| crystal | space group | system | method | remark | result | expt. |
|---|---|---|---|---|---|---|
| CsS(010) grown on iridium trifluoride (0001) | - | - | r2SCAN+rVV10 | - | work of separation W_sep 1.38 J m⁻²; shortest interatomic distance across the interface 2.04 Å; interface dipole potential -3.27 eV | - |
| Zr₄Co₇Ge₆ | Im3̄m, no. 229 | - | DFT (LDA) | - | electronic density of states near the Fermi level (within about 0.4 eV) 0.570 states/eV per atom | - |
| ordered GeTe₀.₅Se₀.₅ | Pm, no. 6 | N_Te center, in the growth limit that most favours this defect | r2SCAN+rVV10 with HSE06 band edges | - | formation energy ΔEf with the Fermi level at the center of the bandgap 1.80 eV | - |
| CdIn₄P₄S | R3m, no. 160 | electron carriers | r2SCAN + spin-orbit coupling | - | maximum S²σ/τ at 300 K 1.2 ×10¹⁰ W/(m K² s); maximum S²σ/τ at 600 K 3.2 ×10¹⁰ W/(m K² s); maximum S²σ/τ at 900 K 5.7 ×10¹⁰ W/(m K² s) | - |
| HoFe₃B₂ | P6/mmm, no. 191 | - | PBEsol+SOC | doubtful: a reported test of magnetic order or of stability may not show what is said of it | magnetization M 1.11 μB/atom | - |
| GeSe2 | I-42d | -1.5% biaxial strain in the (110) plane | PET-MAD-S 1.6 (machine-learned potential) | - | volume 27.6 Å³/atom | - |
| Au₅Ag₂ (001) | C2/c, no. 15 | 7.5 Å thick film | DFT-PBEsol | - | electronic density of states near the Fermi level (within about 0.2 eV) 0.309 states/eV per atom | - |
| Nb₄CuAgAl₆ | C2/m, no. 12 | - | MACE-MPA-0 (machine-learned potential) | without LO-TO splitting | highest phonon wavenumber at q = 0 (without LO–TO splitting) 304 cm⁻¹ | - |
| PKU-5 (Al4B6O15) | - | O vacancy, site 9b at 0.07 0.68 0.26 | r2SCAN with HSE06 band edges | further charges may be stable | unpaired electron number in the q = +2 state 0.00; unpaired electron number in the q = +1 state 1; unpaired electron number in the q = 0 state 0.00; unpaired electron number in the q = -2 state 0.00 | - |
| As₄Se₅ | P2₁/m, no. 11 | pressure: 1.5 GPa | r2SCAN+D3(BJ) | - | lowest optical phonon frequency at Γ (imaginary shown as negative) 23.80 cm⁻¹ | - |
| C₁₃H₉AlBCl₆N | P1̄, no. 2 | - | r2SCAN+rVV10 | - | mean Bader charge on nitrogen atoms -1.62 e; mean Bader charge on hydrogen atoms 0.09 e; mean Bader charge on aluminum atoms 2.46 e; mean Bader charge on boron atoms 2.19 e; mean Bader charge on carbon atoms 0.06 e; mean Bader charge on chlorine atoms -0.78 e | - |
| Y2CrPt3Si4 | P-4m2 | - | r2SCAN + spin-orbit coupling | - | magnetic anisotropy constant K 2.18 MJ/m³; magnetic anisotropy energy (MAE) 2.3 meV per magnetic atom | - |
| Ba₃Cu₄P₄ | P3̄m1, no. 164 | - | DFT-r2SCAN | - | unscreened plasma frequency 2.52 eV; RMS Fermi velocity 3.51 ×10⁵ m/s; product of resistivity and mean free path 30.1 ×10⁻¹⁶ Ω m²; smallest principal plasma frequency 0.22 eV; max. plasma freq. 3.09 eV; electrical resistivity times electron mean free path (ρ·λ) for transport along the best axis 20.1 ×10⁻¹⁶ Ω m² | - |
| Li₂CaMg₁₀ | Fmmm, no. 69 | - | DFT-r2SCAN | - | spectral width of the hyperbolic regime 0.00 eV; mean ε2 over 800–2500 nm (interband only, no Drude term) 48 | - |
| Tl6SI4 | P4/mnc | on the r2SCAN+rVV10 structure | G0W0@r2SCAN | - | calculated bandgap 2.61 eV | band gap = 2.04 eV (direct) |
| Tl₃BiSb₂Te₆ | C2/m, no. 12 | - | r2SCAN+rVV10 | - | volume 33.8 Å³/atom | - |
| Pt₂TiSi | Cmcm, no. 63 | - | DFT-r2SCAN | - | calculated Eg (with SOC) 0.00 eV | - |
| Sr2CoAuO | P4/mmm | - | PBEsol+DMFT | - | maximum long-time d-shell magnetic moment in the paramagnetic phase 1.183 Bohr magnetons; largest instantaneous d-shell magnetic moment 1.553 Bohr magnetons | - |
| AuSnSb | C2 | - | DFT-r2SCAN | - | density 8.419 g cm⁻³; average nearest-neighbor distance ⟨dNN⟩ 2.680 Å; a-axis length 8.064 Å; length of lattice vector b 6.844 Å; lattice parameter c 6.934 Å; lattice angle β of the conventional cell 115.6 deg | - |
| La₃BiO₆ | R3̄, no. 148 | - | DFT-r2SCAN | - | shortest Bi–O bond length 2.37 Å; shortest La–O bond length 2.38 Å | - |
| amorphous Zn43In33Ga24 oxide | - | - | r2SCAN+rVV10 | a learned potential made the glass | harmonic specific heat at 500 K 0.501 J/(g K); harmonic specific heat at 600 K 0.515 J/(g K) | - |
| AgCuZn₂ | Pmm2, no. 25 | - | DFT-PBEsol | - | lowest optical phonon frequency at Γ (imaginary shown as negative) 76.89 cm⁻¹; electron-phonon interaction constant lambda 0.345; electron mean free path λ (300 K) 16.04 nm | - |
| Bi₃PS₃ (101̄) | P2₁/m, no. 11 | outermost layer S, subsurface S and Bi | r2SCAN+rVV10 | - | surface energy 0.34 J m⁻² | - |
| Mg₃Ni₂Cu | Cmmm, no. 65 | - | DFT-PBEsol | - | formation energy per atom -0.08 eV/atom | - |